Simulation summary

Task: estimate the r2SCAN result for BaYbZn2Sn2 (#164).
Answer: reflectance (450 nm) 50 %, reflectance (550 nm) 53 %, reflectance (633 nm) 50 % and reflectance (650 nm) 49 %

Q: What does r2SCAN give for Sr2Rh3ZnGa4 (#115)?
A: The reflectance (450 nm) is 59 %, the reflectance (550 nm) is 53 %, the reflectance (633 nm) is 61 % and the reflectance (650 nm) is 62 %.

Task: estimate the r2SCAN result for ordered BaPd3Sn0.5Si0.5 (#12).
Answer: reflectance (450 nm) 51 %, reflectance (550 nm) 51 %, reflectance (633 nm) 51 % and reflectance (650 nm) 51 %

Task: estimate the r2SCAN result for Sc4Sb2AsS (#10).
Answer: reflectance (450 nm) 41 %, reflectance (550 nm) 38 %, reflectance (633 nm) 37 % and reflectance (650 nm) 37 %

Q: What does r2SCAN give for HfPdCu2 (#59)?
A: The reflectance (450 nm) is 48 %, the reflectance (550 nm) is 48 %, the reflectance (633 nm) is 48 % and the reflectance (650 nm) is 48 %.

Task: estimate the r2SCAN result for Ba2AuZn (#38).
Answer: reflectance (450 nm) 40 %, reflectance (550 nm) 59 %, reflectance (633 nm) 69 % and reflectance (650 nm) 70 %

Task: estimate the r2SCAN result for Sc3Mg2Zr2 (#65).
Answer: reflectance (450 nm) 57 %, reflectance (550 nm) 56 %, reflectance (633 nm) 57 % and reflectance (650 nm) 57 %

Task: estimate the r2SCAN result for Mg2InN (#166).
Answer: reflectance (450 nm) 60 %, reflectance (550 nm) 67 %, reflectance (633 nm) 69 % and reflectance (650 nm) 69 %

Q: What does r2SCAN give for MnFe2Rh3 (#123)?
A: The reflectance (450 nm) is 57 %, the reflectance (550 nm) is 60 %, the reflectance (633 nm) is 59 % and the reflectance (650 nm) is 59 %.

Q: What does r2SCAN give for Zn3Ga8 (Pm-3m)?
A: The reflectance (450 nm) is 83 %, the reflectance (550 nm) is 83 %, the reflectance (633 nm) is 84 % and the reflectance (650 nm) is 84 %.

Q: What does r2SCAN give for VMnNi2 (#123)?
A: The reflectance (450 nm) is 60 %, the reflectance (550 nm) is 65 %, the reflectance (633 nm) is 64 % and the reflectance (650 nm) is 64 %.

Q: What does r2SCAN give for CrFeNi2 (P4/mmm)?
A: The reflectance (450 nm) is 66 %, the reflectance (550 nm) is 69 %, the reflectance (633 nm) is 68 % and the reflectance (650 nm) is 68 %.

Task: estimate the r2SCAN result for Y3Ni2Sn4 (C2/m).
Answer: reflectance (450 nm) 48 %, reflectance (550 nm) 47 %, reflectance (633 nm) 44 % and reflectance (650 nm) 44 %

Q: What does r2SCAN give for Mg2Pd6Au (P42/mnm)?
A: The reflectance (450 nm) is 55 %, the reflectance (550 nm) is 57 %, the reflectance (633 nm) is 61 % and the reflectance (650 nm) is 62 %.

Q: What does r²SCAN+rVV10 give for NaAgCl5 (C2/c)?
A: The reflectance (450 nm) is 8 %, the reflectance (550 nm) is 17 %, the reflectance (633 nm) is 17 % and the reflectance (650 nm) is 17 %.

Q: What does r2SCAN give for Th5Sn4 (#193)?
A: The reflectance (450 nm) is 53 %, the reflectance (550 nm) is 57 %, the reflectance (633 nm) is 55 % and the reflectance (650 nm) is 56 %.